DFT results

* Sr2BiGaO6 (space group P21/c, No. 14): r2SCAN meta-GGA calculated E_gap 1.22 eV
* La4IrAu2 (space group C2/m): r2SCAN meta-GGA bulk modulus B 47 GPa
* InSbO2 (space group R-3m): r2SCAN meta-GGA lowest zone-centre optic mode frequency (negative when imaginary) 74.27 cm-1
* Tl2TiO3 (space group Pnma, No. 62), N atom occupying an O lattice site: the study of a defect (r²SCAN, against HSE06's band edges, with one trapped carrier's self-interaction removed) formation energy of the defect with the Fermi level at mid-gap, under growth conditions that favour it 2.99 eV
* Ca2CuGa7 (space group P4mm): r2SCAN meta-GGA bulk modulus B 68 GPa
* Sc3Ni2PdGa3 (space group P-62m): r2SCAN meta-GGA magnitude of e²qQ/h at the Ni site 31.3 MHz, Ni NQR frequency ν_NQR (highest line) 15.6 MHz, EFG tensor eigenvalue V_zz for Pd 4.71 ×10²¹ V/m², electric field gradient asymmetry η at the palladium nucleus 0.00, magnitude of e²qQ/h at the Pd site 75.1 MHz, Pd NQR frequency ν_NQR (highest line) 22.5 MHz
* HfTi2B4 (space group Immm, No. 71): PBEsol+DMFT largest screened d-shell local moment in the paramagnetic phase 0.078 μB, maximum equal-time d-shell moment 1.568 μB, quasiparticle mass renormalization 1.102
* SrCaAu (space group Pnma): r2SCAN meta-GGA R at λ = 450 nm 65 %, R at λ = 550 nm 69 %, R at λ = 633 nm 69 %, R at λ = 650 nm 69 %
* Nb4V2Si3C3 (space group C2/c, No. 15): r2SCAN meta-GGA formation enthalpy -0.59 eV atom⁻¹
* Sc3HfCo8 (space group R3m): r2SCAN meta-GGA formation enthalpy -0.27 eV atom⁻¹
* YAcGeO5 (space group C2/c, No. 15): r2SCAN meta-GGA germanium 4s occupation number per atom 0.5, centre of gravity of the occupied Ge 4s states with respect to the top of the valence band -6.68 eV, germanium 4p occupation number per atom 1.0, centre of gravity of the occupied Ge 4p states with respect to the top of the valence band -3.89 eV, oxygen 2p occupation number per atom 4.9, centre of gravity of the occupied O 2p states with respect to the top of the valence band -2.00 eV
* MnRuPtZn (space group F-43m): r2SCAN meta-GGA zinc 3d occupation number per atom 10, DOS-weighted average of E − E_F over occupied Zn 3d states -7.10 eV
* Ba2SnTeSe5 (space group Cmc21, No. 36): HSE06 hybrid DFT calculated E_g^SOC 0.00 eV
* Cs2RbCrH6 (space group Fm-3m, No. 225): r2SCAN meta-GGA hydrogen 1s occupation number per atom 1.4, centre of gravity of the occupied H 1s states with respect to the top of the valence band -1.51 eV
* Mg3Rh4Ge (space group I4/mmm): r2SCAN meta-GGA free-carrier plasma energy without interband screening 5.72 eV, minimum unscreened ħω_p over polarizations 5.49 eV, position of the lowest plasmon resonance 17.91 eV, −ε′/ε″ (633 nm) 0.09, solar absorptance of an opaque sample 41 %, luminous transmittance of a 10 nm thick film 27 %
* TiFe6Al (space group P4/mmm, No. 123): r2SCAN meta-GGA magnetization M 1.63 μB/atom